First-principles data

With MACE-MPA-0 (machine-learned potential), we obtain for NbMoSi2C4 (space group P3m1) an elastic modulus C$_{44}$ of 59.01 GPa, a ν$_{VRH}$ of 0.323, a polycrystalline P-wave velocity of 7.205 km/s, a polycrystalline transverse sound velocity of 3.684 km/s and a θ$_{D}$ from elastic constants of 534.2 K.

With PET-OMAD-S (machine-learned potential), we obtain for YScCTe (space group P63mc) an elastic modulus C$_{44}$ of 72.38 GPa, a ν$_{VRH}$ of 0.244, a polycrystalline P-wave velocity of 5.477 km/s, a polycrystalline transverse sound velocity of 3.188 km/s and a θ$_{D}$ from elastic constants of 390.6 K.

Calculations on hexagonal AgNiSr$_{2}$ (space group #194) with MACE-MPA-0 (machine-learned potential) yield an elastic modulus C$_{44}$ of 7.23 GPa, a ν$_{VRH}$ of 0.300, a polycrystalline P-wave velocity of 2.919 km/s, a polycrystalline transverse sound velocity of 1.559 km/s and a θ$_{D}$ from elastic constants of 160.5 K.

With MACE-MPA-0 (machine-learned potential), we obtain for rhombohedral Al$_{4}$AuNi$_{2}$ (space group #166) an elastic modulus C$_{44}$ of 42.37 GPa, a ν$_{VRH}$ of 0.347, a polycrystalline P-wave velocity of 4.865 km/s, a polycrystalline transverse sound velocity of 2.356 km/s and a θ$_{D}$ from elastic constants of 312.6 K.

With PET-OMAD-S (machine-learned potential), we obtain for chalcopyrite GaCuSe$_{2}$ an elastic modulus C$_{44}$ of 38.17 GPa, a ν$_{VRH}$ of 0.320, a polycrystalline P-wave velocity of 4.287 km/s, a polycrystalline transverse sound velocity of 2.204 km/s and a θ$_{D}$ from elastic constants of 264.3 K. Experiment gives it a Debye temperature of 275 K (chalcopyrite).

With PET-OMat-S (machine-learned potential), we obtain for BaIrRhB2 (space group I-4m2) an elastic modulus C$_{44}$ of 25.90 GPa, a ν$_{VRH}$ of 0.257, a polycrystalline P-wave velocity of 4.513 km/s, a polycrystalline transverse sound velocity of 2.579 km/s and a θ$_{D}$ from elastic constants of 325.1 K.

Calculations on SnGeSSe (space group R3m) with PET-OMAD-S (machine-learned potential) yield an elastic modulus C$_{44}$ of 37.88 GPa, a ν$_{VRH}$ of 0.264, a polycrystalline P-wave velocity of 3.810 km/s, a polycrystalline transverse sound velocity of 2.158 km/s and a θ$_{D}$ from elastic constants of 251.9 K.

Calculations on tetragonal CuAgZnPd (space group #99) with HSE06 (remark: doubtful: it relaxed to a cell whose proportions differ from the given one's by over 8%) yield an elastic modulus C$_{44}$ of 62.09 GPa.

With MACE-MPA-0 (machine-learned potential), we obtain for hexagonal InAu$_{2}$Sr (space group #194) an elastic modulus C$_{44}$ of 25.32 GPa, a ν$_{VRH}$ of 0.317, a polycrystalline P-wave velocity of 2.668 km/s, a polycrystalline transverse sound velocity of 1.380 km/s and a θ$_{D}$ from elastic constants of 156.6 K.

Calculations on tetragonal GaCu$_{8}$Ca$_{4}$GeAs$_{6}$ (space group #121) with PET-OMAD-S (machine-learned potential) yield an elastic modulus C$_{44}$ of 32.52 GPa, a ν$_{VRH}$ of 0.316, a polycrystalline P-wave velocity of 4.535 km/s, a polycrystalline transverse sound velocity of 2.354 km/s and a θ$_{D}$ from elastic constants of 304.9 K.

Calculations on rhombohedral Y$_{3}$LaSr$_{3}$O$_{9}$ (space group #146) with MACE-MPA-0+D3(BJ) (machine-learned potential) yield an elastic modulus C$_{44}$ of 21.86 GPa, a ν$_{VRH}$ of 0.347, a polycrystalline P-wave velocity of 5.579 km/s, a polycrystalline transverse sound velocity of 2.697 km/s and a θ$_{D}$ from elastic constants of 352.3 K.

With PET-OMat-S (machine-learned potential), we obtain for tetragonal Cs$_{4}$SSe (space group #123) an elastic modulus C$_{44}$ of 4.65 GPa, a ν$_{VRH}$ of 0.306, a polycrystalline P-wave velocity of 2.380 km/s, a polycrystalline transverse sound velocity of 1.257 km/s and a θ$_{D}$ from elastic constants of 114.3 K.

With SevenNet-0+D3(BJ) (machine-learned potential), we obtain for SrLi2Se2 (space group I41/amd) an elastic modulus C$_{44}$ of 8.16 GPa, a ν$_{VRH}$ of 0.316, a polycrystalline P-wave velocity of 4.033 km/s, a polycrystalline transverse sound velocity of 2.090 km/s and a θ$_{D}$ from elastic constants of 240.0 K.

Calculations on trigonal Al$_{2}$Mo$_{3}$W$_{3}$C$_{4}$ (space group #164) with PET-OMat-S (machine-learned potential) yield an elastic modulus C$_{44}$ of 119.5 GPa, a ν$_{VRH}$ of 0.297, a polycrystalline P-wave velocity of 5.825 km/s, a polycrystalline transverse sound velocity of 3.131 km/s and a θ$_{D}$ from elastic constants of 448.8 K.

Calculations on rhombohedral PbAg$_{5}$ (space group #155) with EAM (force field) yield an elastic modulus C$_{44}$ of 15.41 GPa, a ν$_{VRH}$ of 0.415, a polycrystalline P-wave velocity of 3.107 km/s, a polycrystalline transverse sound velocity of 1.186 km/s and a θ$_{D}$ from elastic constants of 149.4 K.

Calculations on hexagonal Pd$_{2}$RuMg$_{3}$Ge$_{3}$ (space group #189) with PET-OMAD-S (machine-learned potential) yield an elastic modulus C$_{44}$ of 55.83 GPa, a ν$_{VRH}$ of 0.313, a polycrystalline P-wave velocity of 4.970 km/s, a polycrystalline transverse sound velocity of 2.594 km/s and a θ$_{D}$ from elastic constants of 344.5 K.

With MACE-MPA-0 (machine-learned potential), we obtain for YSc4N5 (space group R-3m) an elastic modulus C$_{44}$ of 147.3 GPa, a ν$_{VRH}$ of 0.175, a polycrystalline P-wave velocity of 9.091 km/s, a polycrystalline transverse sound velocity of 5.703 km/s and a θ$_{D}$ from elastic constants of 812.4 K.

Calculations on trigonal Cd$_{3}$Hg$_{3}$S$_{5}$Se (space group #156) with PET-OMAD-S (machine-learned potential) yield an elastic modulus C$_{44}$ of 12.56 GPa, a ν$_{VRH}$ of 0.380, a polycrystalline P-wave velocity of 3.480 km/s, a polycrystalline transverse sound velocity of 1.532 km/s and a θ$_{D}$ from elastic constants of 174.8 K.

Calculations on cubic RuMoTi$_{2}$ (space group #225) with PBEsol yield an elastic modulus C$_{44}$ of 57.29 GPa, a ν$_{VRH}$ of 0.344, a polycrystalline P-wave velocity of 6.077 km/s, a polycrystalline transverse sound velocity of 2.966 km/s and a θ$_{D}$ from elastic constants of 405.4 K.

With MEAM (force field), we obtain for tetragonal Pd$_{4}$Fe (space group #87) an elastic modulus C$_{44}$ of 66.71 GPa, a ν$_{VRH}$ of 0.382, a polycrystalline P-wave velocity of 4.614 km/s, a polycrystalline transverse sound velocity of 2.018 km/s and a θ$_{D}$ from elastic constants of 279.2 K.

With PET-OMat-S+D3(BJ) (machine-learned potential), we obtain for trigonal AlIn$_{2}$PAs$_{2}$ (space group #156) an elastic modulus C$_{44}$ of 26.31 GPa, a ν$_{VRH}$ of 0.296, an empirically predicted hardness H$_{V}$ of 4.481 GPa, a polycrystalline P-wave velocity of 4.649 km/s, a polycrystalline transverse sound velocity of 2.502 km/s and a θ$_{D}$ from elastic constants of 282.4 K.

Calculations on trigonal Co$_{8}$MoWTa$_{2}$ (space group #156) with EAM (force field) yield an elastic modulus C$_{44}$ of 51.61 GPa, a ν$_{VRH}$ of 0.347, a polycrystalline P-wave velocity of 4.848 km/s, a polycrystalline transverse sound velocity of 2.345 km/s and a θ$_{D}$ from elastic constants of 334.2 K.

Calculations on Rb2TiH5 (space group P4/mmm) with SevenNet-l3i5 (machine-learned potential) yield an elastic modulus C$_{44}$ of 9.69 GPa, a ν$_{VRH}$ of 0.205, a polycrystalline P-wave velocity of 3.483 km/s, a polycrystalline transverse sound velocity of 2.122 km/s and a θ$_{D}$ from elastic constants of 254.7 K.